Compound, Symmetry, Functional, Result
GaCuSe2, "P42/m, #84", LDA, volume of the unit cell 192.8 Å³; number of atoms in the cell 8
TaCu5, P4/mmm, ADP (force field), unit cell volume 77.48 Å³; number of atoms in the cell 6